r2SCAN+rVV10 run on CdSc₂SeS₃ (#166) finished: volume of the conventional unit cell (hexagonal axes, Z = 6) = 958.9 Å³
DFT-PBEsol run on famatinite-type Cu₃AsSe₄ finished: volume of the conventional unit cell = 335.7 Å³, number of formula units Z = 2
DFT-r2SCAN run on Sn₅S₂SeTe₂ (#107) finished: volume of the conventional unit cell = 584.2 Å³, number of formula units Z = 2
DFT-PBEsol run on Ge₇C (#6) finished: volume of the conventional unit cell = 158.6 Å³, number of formula units Z = 1
DFT-r2SCAN run on TaCoIrCu (#216) finished: volume of the conventional unit cell (16 atoms) = 219.2 Å³
DFT-r2SCAN run on Tl₂MoSe₄ (#62) finished: volume of the conventional unit cell (28 atoms) = 886.8 Å³
DFT-r2SCAN run on YFe₂CoC (#123) finished: volume of the conventional unit cell (Z = 1) = 65.55 Å³, volume per atom = 13.11 Å³
PW91 run on Ag (#229) finished: volume of the conventional unit cell = 35.80 Å³, number of atoms in the cell = 2, volume per atom = 17.90 Å³